{"formula": "I4/mmm In(101) on I-42d CdGeAs2(101)", "xc": "r²SCAN+rVV10", "minimum distance across the interface d_min [Å]": 2.69, "interfacial dipole energy [eV]": -0.53}
{"formula": "Ag₁₈NiN₆Se₅O₁₈", "sg": "P3", "xc": "r²SCAN", "E_form [eV atom⁻¹]": -0.05}